{"compound": "Hg5S3Se2", "space_group": "Cm", "method": "PET-OMAD-S (machine-learned potential)", "unit-cell volume [Å³]": 533.3, "number of formula units Z": 2}
{"compound": "Zn6Ga5SbSe16", "space_group": "P-4", "method": "r²SCAN+rVV10", "unit cell volume (28 atoms) [Å³]": 669.5}
{"compound": "Ta3HfO8", "space_group": "P2/c", "method": "PBEsol", "volume of the unit cell [Å³]": 245.4, "number of formula units Z": 2, "volume per atom [Å³]": 10.22}
{"compound": "AgCd2GaSe4", "space_group": "Cm", "method": "r²SCAN+rVV10", "cell volume V (Z = 2) [Å³]": 423.2}
{"compound": "TlIn5GaO9F3", "space_group": "P1", "method": "r²SCAN+rVV10", "unit cell volume (19 atoms) [Å³]": 233.5}
{"compound": "NH2Se2Br2", "space_group": "P-1", "method": "r²SCAN+D4", "volume of the unit cell (14 atoms) [Å³]": 294.8}
{"compound": "CsRbAuInCl6", "space_group": "F-43m", "method": "PBE+D3(BJ)", "conventional cell volume [Å³]": 1144, "number of formula units Z": 4}
{"compound": "K2CuAlH6", "space_group": "Fm-3m", "method": "r2SCAN", "unit cell volume (40 atoms) [Å³]": 437.2}
{"compound": "Si3C2Sn", "space_group": "Cm", "method": "PBE", "unit cell volume [Å³]": 390.0, "number of formula units Z": 4, "volume per atom [Å³]": 16.25}
{"compound": "V2NbGa2", "space_group": "P4/mbm", "method": "PBEsol", "unit cell volume [Å³]": 146.2, "number of atoms in the cell": 10}
{"compound": "LaRh2NiGa4", "space_group": "R-3m", "method": "PBEsol", "unit cell volume (hexagonal axes) [Å³]": 397.9, "number of atoms in the cell": 24}
{"compound": "NaAlSiS4", "space_group": "I-4", "method": "r2SCAN", "cell volume [Å³]": 329.8, "number of formula units Z": 2, "volume per atom [Å³]": 23.56}